r2SCAN run on Ba2WPN5 [Pnma] finished: ΔHf = -0.98 eV per atom
BEEF-vdW run on Sr2BiSbO6 [R-3] finished: ΔHf = -2.13 eV per atom
LDA run on BaNd2ZnO5 [I4/mcm] finished: ΔHf = -3.09 eV per atom
MACE-MPA-0 (machine-learned potential) run on Li2BaGeSTeSe2 [Cm] finished: ΔHf = -1.11 eV per atom
revTPSS run on GaNbO4 [P1], P1 order with 65% unlike pairs (remark: doubtful: it includes the strain energy of another functional's geometry) finished: ΔHf = -2.14 eV per atom
r2SCAN run on Ga12Sn3Sb6Te2S [Fmm2] finished: ΔHf = -0.19 eV per atom
r2SCAN+rVV10 run on Rb3LiCe2Se6 [C2/m] finished: ΔHf = -1.70 eV per atom
MACE-MPA-0 (machine-learned potential) run on Ba5P2OSe [P4/mmm] finished: ΔHf = -1.50 eV per atom
r2SCAN+rVV10 run on Rb2Ca3Br8 [C2/m] finished: ΔHf = -2.21 eV per atom
r2SCAN run on Ca4HfAs4 [Pnma] finished: ΔHf = -1.25 eV per atom
PBEsol run on CrPd2Zn6 [C2/m] finished: ΔHf = -0.16 eV per atom
r2SCAN+D3(BJ) run on C7H9N [Fdd2] finished: ΔHf = -0.12 eV per atom
r2SCAN run on Ag2InAlO4 [P-3m1] finished: ΔHf = -1.62 eV per atom
r2SCAN+rVV10 run on MgAl2SiP4 [I-42m] finished: ΔHf = -0.62 eV per atom
r2SCAN run on TlZnRuF6 [Imma] finished: ΔHf = -2.13 eV per atom
PBEsol run on TiVCSi [P-3m1] finished: ΔHf = -0.77 eV per atom
r2SCAN run on NaY2S3 [P-3m1] finished: ΔHf = -2.18 eV per atom
RPBE run on β-pyrochlore KOs2O6 finished: ΔHf = -1.08 eV per atom
PET-OMat-S+D3(BJ) (machine-learned potential) run on LiTiRuBi [F-43m] finished: ΔHf = -0.33 eV per atom
r2SCAN run on Nb3C4 [Pm-3m] finished: ΔHf = 0.11 eV per atom
r2SCAN+rVV10 run on CdInPuCl6 [P-31c] finished: ΔHf = -1.76 eV per atom
r2SCAN run on Ca2MgIn6 [P-3m1] finished: ΔHf = -0.37 eV per atom
r2SCAN+rVV10 run on RbCu2P2S6 [P-1] finished: ΔHf = -0.48 eV per atom
WC run on Mg2ScZn [P4mm] (remark: doubtful: it includes the strain energy of another functional's geometry) finished: ΔHf = -0.14 eV per atom